Q: What does HSEsol give for Cd3HgZn2Te5Se (Cm)?
A: The harmonic average of the effective mass of holes over crystal directions is 0.215 m0 and the ΔE_mix vs. Cm Cd3HgZn2Te6 and Cm Cd3HgZn2Se6 is 8.342 meV per atom.

Q: What does optB88-vdW give for CsCdTlCl6 (P312) (remark: doubtful)?
A: The harmonic average of the effective mass of holes over crystal directions is 4.098 m0.

Q: What does optB86b-vdW give for AgZn2AlS4 (I-42m)?
A: The harmonic average of the effective mass of holes over crystal directions is 0.566 m0.

Task: estimate the r2SCAN+rVV10 result for Mg2HgZn5S8 (P3m1).
Answer: harmonic average of the effective mass of holes over crystal directions 0.589 m0

Q: What does LDA give for PtSSe (P63mc)?
A: The harmonic average of the effective mass of holes over crystal directions is 1.006 m0.

Task: estimate the N12 result for Fe2AsPTe2 (P-1) (remark: doubtful).
Answer: harmonic average of the effective mass of holes over crystal directions 1.442 m0

Task: estimate the r2SCAN+D3(BJ)-ATM result for Cs2Li2OIBr (I4mm) (remark: doubtful).
Answer: harmonic average of the effective mass of holes over crystal directions 1.882 m0

Task: estimate the PBEsol result for PbCd3Te4 (Cm).
Answer: harmonic average of the effective mass of holes over crystal directions 0.540 m0, VRH shear modulus G 7.88 GPa, VRH Young's modulus 21.70 GPa, Poisson's ratio (Voigt–Reuss–Hill average) 0.377 and polycrystalline longitudinal elastic wave velocity v_l 2.496 km s⁻¹